{"compound": "InCrTe3", "space_group": "P21/m", "method": "r2SCAN+rVV10", "electronic DOS at the Fermi energy [per eV per atom]": 0.16}
{"compound": "Ni2 P2 Ta1(10-11)", "space_group": "P-3m1, #164", "system": "d_slab = 13.8 Å", "method": "PET-OMat-S (machine-learned potential)", "surface energy γ [J/m²]": 0.80}
{"compound": "Mo1 O9 Sc2 Sr3", "space_group": "C2/m, #12", "method": "r2SCAN + SOC", "spin splitting ΔE_VB [meV]": 0.00, "spin-splitting coefficient α_VB [eV Å]": 0.00, "spin splitting of the conduction band [meV]": 0.00, "spin-splitting coefficient α_CB [eV Å]": 0.00}
{"compound": "TaNi3 (010) on a hexagonal cadmium sulfide (10-10) substrate", "method": "r2SCAN+rVV10 with HSE06 band edges", "remark": "this method failed a lab check: a barrier's change between two metals on one substrate", "Schottky barrier to the conduction band [eV]": 0.19, "Schottky barrier to the valence band [eV]": 2.01}
{"compound": "Cu2 La3 Pt7", "space_group": "R-3m, #166", "method": "DFT-r2SCAN", "Drude plasma energy ħΩ_p [eV]": 2.79, "rms electron group velocity at E_F [×10⁵ m/s]": 3.19, "λ × ρ_0 [×10⁻¹⁶ Ω m²]": 21.8, "minimum plasma energy ħω_p [eV]": 2.67, "max. plasma freq. [eV]": 3.03, "product of resistivity and electron mean free path along the most favourable axis [×10⁻¹⁶ Ω m²]": 20.1}
{"compound": "TaRh2Zn", "space_group": "I4/mmm", "method": "DFT-r2SCAN", "reflectance dip wavelength [nm]": 560, "reflectance at the dip [%]": 42}
{"compound": "In5 Sn1", "space_group": "R32, #155", "method": "DFT-r2SCAN", "formation energy from the elements [eV per atom]": 0.05}
{"compound": "Ag2 S2 Se2 Si1 Sr1", "space_group": "C2, #5", "system": "hole carriers", "method": "r2SCAN + SOC", "remark": "The undoped crystal's own electrons and holes change the coefficient by 10 μV/K or more up to 10¹⁸ per cm³ at 900 K, and the second set's often at heavier doping and lower temperature too. Those values hang on the gap, and on giving electrons and holes the same relaxation time. r2SCAN usually makes a gap too narrow. HSE06 gives these bands a gap of 1.35 eV", "max. power factor/τ (T = 300 K) [×10¹⁰ W/(m K² s)]": 2.8, "max. power factor/τ (T = 600 K) [×10¹⁰ W/(m K² s)]": 7.7, "max. power factor/τ (T = 900 K) [×10¹⁰ W/(m K² s)]": 14}
{"compound": "K1 O8 Pa3", "space_group": "R-3m, #166", "method": "r2SCAN+rVV10", "volumetric mass density [g/cc]": 8.39, "energy above the lowest-energy combination of other phases [meV per atom]": 80, "E_coh per atom [eV per atom]": 7.31}
{"compound": "Fr2 Ga2 S3 Se1", "space_group": "P1, #1", "method": "r2SCAN+rVV10 shifted to the HSE06 gap", "threshold energy for direct absorption of 1 per micrometer [eV]": 4.07, "calculated optical absorption onset relative to E_g [eV]": 0.21, "threshold energy for direct absorption of 10 per micrometer [eV]": 4.58, "direct-transition absorption coefficient α(589 nm) [per μm]": 0.00, "photovoltaic efficiency limit of a 0.5 μm film from direct optical transitions [%]": 0.0}
{"compound": "Ga1 Ni1 S2", "space_group": "R3m, #160", "method": "DFT-r2SCAN", "Ga NQCC (absolute value) [MHz]": 25.2, "frequency of the uppermost Ga NQR line [MHz]": 12.6}
{"compound": "Na3 O12 Pa4 Rb1", "space_group": "Im-3, #204", "method": "DFT-r2SCAN", "asymmetry parameter η of the Pa EFG tensor": 0.00, "O-site V_zz [×10²¹ V/m²]": 0.149, "asymmetry parameter η of the O EFG tensor": 0.71, "O NQCC (absolute value) [MHz]": 0.092, "frequency of the uppermost O NQR line [MHz]": 0.026}
{"compound": "SrTiV2O8", "space_group": "P-3m1", "method": "PET-MAD-S 1.6+D3(BJ) (machine-learned potential)", "G_Hill [GPa]": 32.81, "modulus of elasticity (Hill average) [GPa]": 86.59, "Poisson's ratio from the Hill-averaged bulk and shear moduli": 0.319, "polycrystalline longitudinal sound velocity [km s⁻¹]": 5.942, "transverse elastic wave velocity in the polycrystal [km s⁻¹]": 3.061, "Θ_D (elastic) [K]": 419.1}
{"compound": "C2 Ti1 W1", "space_group": "P31m, #157", "system": "Mn substitutional on Ti (3-fold site), on 1 of 9 sublattice sites", "method": "DFT-r2SCAN", "energy of substitution [eV]": 1.51}
{"compound": "luzonite-type In0.25Ga0.75P", "space_group": "P-43m, #215", "system": "hole carriers", "method": "PBEsol on HSE06 bands + SOC", "all-valley density-of-states mass m_DOS at room temperature [m0]": 0.94, "effective DOS at room temperature [×10¹⁹ per cm³]": 2.3, "calculated Seebeck coefficient S at room temperature and 1 × 10¹⁸ cm⁻³ [uV/K]": 440, "modelled peak thermoelectric power factor at room temperature [μW/(cm K²)]": 23, "ε_∞": 9.20, "static dielectric constant ε_0": 11.5}
{"compound": "rock salt vanadium(III) nitride", "space_group": "Fm-3m, #225", "system": "dilute Hf substitutional on vanadium", "method": "DFT-r2SCAN", "solution enthalpy at the solid solubility limit [eV]": 0.39, "ΔV on adding the solute [Å³ per solute atom]": 7.5}
{"compound": "2H-stannic sulfide", "space_group": "P-3m1, #164", "system": "uniaxially strained by -3% along [1-100]", "expt.": "unstrained SnS2 (2H, P-3m1): band gap = 2.2 eV (indirect)", "method": "optPBE-vdW", "calculated bandgap energy [eV]": 1.16}
{"compound": "anyuiite (AuPb2)", "method": "DFT-r2SCAN", "Pb-site V_zz [×10²¹ V/m²]": 5.55}
{"compound": "Au2Sn3", "space_group": "R-3c", "method": "DFT (LDA)", "density of states within about 0.2 eV of the Fermi energy [states/eV per atom]": 0.444}
{"compound": "Lu1 O24 Y15", "space_group": "C2, #5", "method": "DFT-r2SCAN", "frequency of the strongest IR mode [cm-1]": 363, "integrated intensity of the strongest infrared absorption band [km/mol]": 4111, "total integrated IR intensity [km/mol]": 33337, "highest polar longitudinal optical phonon frequency [cm-1]": 621}
{"compound": "Ag3 Cl6 Pu1", "space_group": "R-3, #148", "method": "DFT-HSE06", "calculated E_g^dir [eV]": 3.38}
{"compound": "Ag6 Ga2 In3", "space_group": "P-1, #2", "method": "DFT-r2SCAN", "number of electrons in occupied 4s states per Ga atom": 1.4, "Ga 4s-band center vs. E_F (occupied states) [eV]": -6.15, "number of electrons in occupied 4p states per Ga atom": 2.3, "Ga 4p-band center vs. E_F (occupied states) [eV]": -3.28}
{"compound": "Ta6 Ti1 W5(001)", "space_group": "Immm, #71", "system": "d_slab = 6.8 Å", "method": "DFT-HSE06", "remark": "doubtful: it includes the strain energy of another functional's geometry", "surface energy γ [J/m²]": 3.21}
{"compound": "Al3 As4 In3 P2", "space_group": "P3m1, #156", "system": "biaxial ε_∥ = -0.75%, (0001) plane", "method": "DFT-r2SCAN", "hole eff. mass (directional harmonic avg.) [m0]": 0.218, "strain energy [meV per atom]": 1.331, "avg. in-plane stress (+ = tension) [GPa]": -1.145}
{"compound": "Au1 Tc2 Zr3", "space_group": "P4/mmm, #123", "method": "DFT-r2SCAN", "reflectivity (450 nm) [%]": 54, "reflectivity (550 nm) [%]": 51, "reflectivity (633 nm) [%]": 52, "reflectivity (650 nm) [%]": 52}
{"compound": "Lu1 Ni4 Sn1", "space_group": "Cmmm, #65", "method": "DFT-r2SCAN", "formation energy from the elements [eV per atom]": -0.35}
{"compound": "Be1 K2 O10 Si4", "space_group": "P2_1/c, #14", "method": "DFT-r2SCAN", "hull distance [meV per atom]": 0.0, "E_coh per atom [eV per atom]": 6.00, "volumetric mass density [g/cc]": 2.56}
{"compound": "lanthanum pyrosilicate", "space_group": "C2/m, #12", "method": "MS1", "remark": "doubtful", "hole eff. mass (directional harmonic avg.) [m0]": 2.379}
{"compound": "thortveitite (scandium pyrosilicate)", "space_group": "C2/m, #12", "system": "conduction-band electrons", "method": "r2SCAN + SOC", "max. power factor/τ (T = 300 K) [×10¹⁰ W/(m K² s)]": 5.6, "max. power factor/τ (T = 600 K) [×10¹⁰ W/(m K² s)]": 14, "max. power factor/τ (T = 900 K) [×10¹⁰ W/(m K² s)]": 19}
{"compound": "Ag7PdF12", "space_group": "R-3", "method": "DFT-r2SCAN", "magnetic moment per atom [μB/atom]": 0.05}
{"compound": "As1 Br2 Y2", "space_group": "R-3m, #166", "system": "gap: HSE06, wavelength: 193, period: 100, width: 27, height: 150", "method": "r2SCAN, with independent particles", "film n at 193 nm": 2.33, "Im(ñ) of the film at 193 nm": 1.27}
{"compound": "Bi1 Fr1 Zn1(11-20)", "space_group": "P-6m2, #187", "system": "d_slab = 9.4 Å", "method": "optPBE-vdW", "surface electron affinity (EA) [eV]": 2.94}